Simulation summary

We ran r2SCAN+rVV10 on RbTl2AuO2 (Pnnm) and found that its shortest Au–O distance is 2.01 angstrom, its shortest Tl–O distance is 2.36 angstrom and its shortest Rb–O distance is 2.83 angstrom.

When V9Cr3B8 (P2/m) is calculated with r²SCAN, the dNN(B–B) is 1.79 angstrom, the shortest V–B distance is 2.23 angstrom and the shortest Cr–B distance is 2.26 angstrom.

When RbLiF3 (P21/c) is calculated with r²SCAN, the dNN(F–F) is 1.67 angstrom, the shortest Li–F distance is 1.85 angstrom and the shortest Rb–F distance is 2.78 angstrom.

When SrLaCuS3 (Pnma) is calculated with r²SCAN, the shortest Cu–S distance is 2.31 angstrom, the shortest La–S distance is 2.90 angstrom and the shortest Sr–S distance is 3.03 angstrom.

We ran r2SCAN+rVV10 on PbPdH2F8 (C2/m) and found that its shortest H–F distance is 1.00 angstrom, its shortest Pd–F distance is 1.91 angstrom and its shortest Pb–F distance is 2.47 angstrom.

We ran r²SCAN on Pd7AgP2 (I4/mmm) and found that its shortest Pd–P distance is 2.35 angstrom and its shortest Pd–Ag distance is 2.80 angstrom.

When NiRhPt6 (P4/mmm) is calculated with r²SCAN, the shortest Ni–Pt distance is 2.72 angstrom, the dNN(Pt–Pt) is 2.72 angstrom and the shortest Rh–Pt distance is 2.74 angstrom.

When Sc3AlC3 (Pnma) is calculated with r²SCAN, the shortest Al–C distance is 2.01 angstrom and the shortest Sc–C distance is 2.28 angstrom.

When MgNiAl2 (Cmcm) is calculated with r²SCAN, the shortest Ni–Al distance is 2.45 angstrom and the shortest Mg–Ni distance is 2.58 angstrom.

When K2UZr2Te6 (C2/m) is calculated with r2SCAN+rVV10, the shortest Zr–Te distance is 2.94 angstrom, the shortest U–Te distance is 3.10 angstrom and the shortest K–Te distance is 3.43 angstrom.

When Li2AmN2 (P-3m1) is calculated with r²SCAN, the shortest Li–N distance is 2.07 angstrom and the shortest Am–N distance is 2.36 angstrom.

We ran r²SCAN on Sc2GaGe2 (P4/mbm) and found that its dNN(Ge–Ge) is 2.47 angstrom, its shortest Ga–Ge distance is 2.68 angstrom and its shortest Sc–Ge distance is 2.73 angstrom.

We ran r²SCAN on Li2MnH5 (Pmn21) and found that its shortest Mn–H distance is 1.58 angstrom and its shortest Li–H distance is 1.96 angstrom.

When C2H5NS (P21/c) is calculated with r2SCAN+rVV10, the shortest H–N distance is 1.02 angstrom, the shortest C–H distance is 1.09 angstrom, the shortest C–N distance is 1.31 angstrom and the shortest C–S distance is 1.68 angstrom.

We ran r²SCAN on Cu4Ag3Au2 (C2/m) and found that its shortest Cu–Ag distance is 2.66 angstrom and its shortest Cu–Au distance is 2.66 angstrom.

When Cs2HfI2Br4 (I4/mmm) is calculated with r2SCAN+rVV10, the shortest Hf–Br distance is 2.61 angstrom, the shortest Hf–I distance is 2.86 angstrom and the shortest Cs–Br distance is 3.92 angstrom.

We ran r²SCAN on TaNbGaB (P-3m1) and found that its shortest Ta–B distance is 2.23 angstrom, its shortest Nb–B distance is 2.24 angstrom and its shortest Nb–Ga distance is 2.82 angstrom.

When MnPd2Au9 (P4/mmm) is calculated with r²SCAN, the dNN(Au–Au) is 2.87 angstrom, the shortest Mn–Au distance is 2.87 angstrom and the shortest Pd–Au distance is 2.87 angstrom.

When Pt(SO4)2 (P21/c) is calculated with r2SCAN+rVV10, the shortest S–O distance is 1.41 angstrom and the shortest Pt–O distance is 1.96 angstrom.

When MnPa6Cl15 (Fmm2) is calculated with r2SCAN+U+rVV10, the shortest Mn–Pa distance is 2.36 angstrom and the shortest Pa–Cl distance is 2.70 angstrom.

We ran r²SCAN on MgCu8Ga3 (P3m1) and found that its dNN(Cu–Cu) is 2.37 angstrom, its shortest Cu–Ga distance is 2.69 angstrom and its shortest Mg–Cu distance is 2.79 angstrom.

When C10H15AuClOP (P-1) is calculated with r2SCAN+rVV10, the shortest H–O distance is 0.99 angstrom, the shortest H–C distance is 1.08 angstrom, the dNN(C–C) is 1.39 angstrom, the shortest P–O distance is 1.60 angstrom, the shortest H–Cl distance is 2.01 angstrom and the shortest Au–P distance is 2.22 angstrom.

We ran r2SCAN+U on Cs2KUF8 (I-4m2) and found that its shortest U–F distance is 2.20 angstrom, its shortest K–F distance is 2.85 angstrom and its shortest Cs–F distance is 2.92 angstrom.

We ran r2SCAN+rVV10 on TlCuAsSe3 (P21/m) and found that its shortest Cu–Se distance is 2.41 angstrom, its shortest As–Se distance is 2.52 angstrom and its shortest Tl–Se distance is 3.24 angstrom.